Computed values

| crystal | symmetry | theory | result |
|---|---|---|---|
| Sc$_3$ZrFe$_8$ | R3m | r2SCAN meta-GGA | Sc 3d electron count per atom (filled states) 2.0; occupied Sc 3d band centre relative to E$_F$ -1.49 eV; Zr 4d electron count per atom (filled states) 3.2; occupied Zr 4d band centre relative to E$_F$ -1.99 eV; Fe 3d electron count per atom (filled states) 6.8; occupied Fe 3d band centre relative to E$_F$ -2.10 eV |
| AsSe2 | C2/m | r2SCAN+rVV10 | As 4s electron count per atom (filled states) 1.9; occupied As 4s band center relative to the valence band maximum -10.30 eV; As 4p electron count per atom (filled states) 2.7; Se 4p electron count per atom (filled states) 4.2; occupied Se 4p band center relative to the valence band maximum -2.98 eV |
| YMgFe | C2/m | r2SCAN meta-GGA | Y 4d electron count per atom (filled states) 2.4; occupied Y 4d band centre relative to E$_F$ -1.56 eV; Fe 3d electron count per atom (filled states) 6.9; occupied Fe 3d band centre relative to E$_F$ -2.31 eV |
| Rb$_2$PbO$_2$ | P-1 | r2SCAN+rVV10 | Rb 4p electron count per atom (filled states) 5.9; occupied Rb 4p band center relative to the valence band maximum -10.47 eV; Pb 6s electron count per atom (filled states) 1.5; occupied Pb 6s band center relative to the valence band maximum -6.46 eV; Pb 6p electron count per atom (filled states) 1.4; occupied Pb 6p band center relative to the valence band maximum -2.07 eV |
| C13H18N8 | P-1 | r2SCAN+rVV10 | C 2p electron count per atom (filled states) 2.6; occupied C 2p band center relative to the valence band maximum -5.36 eV; H 1s electron count per atom (filled states) 0.6; occupied H 1s band center relative to the valence band maximum -5.65 eV; N 2p electron count per atom (filled states) 3.6; occupied N 2p band center relative to the valence band maximum -4.50 eV |
| K$_3$Bi$_5$(PO$_4$)$_6$ | C2/c | r2SCAN meta-GGA | K 3p electron count per atom (filled states) 6.0; occupied K 3p band center relative to the valence band maximum -11.59 eV; Bi 6s electron count per atom (filled states) 1.9; occupied Bi 6s band center relative to the valence band maximum -7.83 eV; Bi 6p electron count per atom (filled states) 1.2; occupied Bi 6p band center relative to the valence band maximum -4.38 eV |
| Sc$_2$FeGeSi | C2/m | r2SCAN meta-GGA | Ge 4p electron count per atom (filled states) 3.2; occupied Ge 4p band centre relative to E$_F$ -3.40 eV; Si 3p electron count per atom (filled states) 3.3; occupied Si 3p band centre relative to E$_F$ -2.99 eV |
| strontium gadolinium tantalate | P2$_1$/c | r2SCAN meta-GGA | Gd 5d electron count per atom (filled states) 1.3; occupied Gd 5d band center relative to the valence band maximum -2.36 eV; Gd 4f electron count per atom (filled states) 7.1; occupied Gd 4f band center relative to the valence band maximum -1.75 eV; Ta 5d electron count per atom (filled states) 2.3; occupied Ta 5d band center relative to the valence band maximum -3.27 eV |
| Ba4BiAsI2 | P2/m | r2SCAN+rVV10 | As 4s electron count per atom (filled states) 1.8; occupied As 4s band center relative to the valence band maximum -8.68 eV; As 4p electron count per atom (filled states) 5.0; occupied As 4p band center relative to the valence band maximum -0.73 eV; I 5p electron count per atom (filled states) 5.7; occupied I 5p band center relative to the valence band maximum -3.93 eV |
| CsAu$_2$AsSe$_4$ | I222 | r2SCAN+rVV10 | Cs 5p electron count per atom (filled states) 6.0; occupied Cs 5p band center relative to the valence band maximum -7.84 eV; Au 5d electron count per atom (filled states) 9.6; occupied Au 5d band center relative to the valence band maximum -3.03 eV; As 4s electron count per atom (filled states) 1.5; occupied As 4s band center relative to the valence band maximum -12.50 eV |
| ScPSe2S2 | P-1 | r2SCAN+rVV10 | Sc 3d electron count per atom (filled states) 1.6; occupied Sc 3d band center relative to the valence band maximum -2.26 eV; P 3p electron count per atom (filled states) 2.9; Se 4p electron count per atom (filled states) 4.5; occupied Se 4p band center relative to the valence band maximum -2.30 eV; S 3p electron count per atom (filled states) 4.6 |
| ZrIrIn$_2$ | Cmcm | r2SCAN meta-GGA | Zr 4d electron count per atom (filled states) 2.9; occupied Zr 4d band centre relative to E$_F$ -2.48 eV; Ir 5d electron count per atom (filled states) 8.1; occupied Ir 5d band centre relative to E$_F$ -2.94 eV; In 5s electron count per atom (filled states) 1.1; occupied In 5s band centre relative to E$_F$ -6.27 eV |
| La$_2$MgIn$_8$ | P4/mmm | r2SCAN meta-GGA | La 5d electron count per atom (filled states) 2.5; occupied La 5d band centre relative to E$_F$ -2.23 eV; La 4f electron count per atom (filled states) 0.1; occupied La 4f band centre relative to E$_F$ -1.13 eV; In 5s electron count per atom (filled states) 1.2; occupied In 5s band centre relative to E$_F$ -5.19 eV |
| Hf$_3$Ni$_4$As$_4$ | Pm | r2SCAN meta-GGA | As 4p electron count per atom (filled states) 3.8; occupied As 4p band centre relative to E$_F$ -4.61 eV |
| MgMnAsO6 | P-31c | r2SCAN+U | Mn 3d electron count per atom (filled states) 4.8; occupied Mn 3d band centre relative to E$_F$ -4.01 eV; As 4s electron count per atom (filled states) 0.6; occupied As 4s band centre relative to E$_F$ -9.28 eV; As 4p electron count per atom (filled states) 1.1; occupied As 4p band centre relative to E$_F$ -5.61 eV |
| C$_{16}$H$_{20}$Cl$_2$N$_4$O$_4$ | C2 | r2SCAN+rVV10 | N 2p electron count per atom (filled states) 3.7; occupied N 2p band center relative to the valence band maximum -6.36 eV; Cl 3p electron count per atom (filled states) 5.7; occupied Cl 3p band center relative to the valence band maximum -0.75 eV |